According to r2SCAN+rVV10 shifted to the HSE06 gap, MoSe4V in P-6m2 has an ordinary refractive index at 589 nm of 4.27 and a refractive index at 589 nm for light polarized along c of 3.47.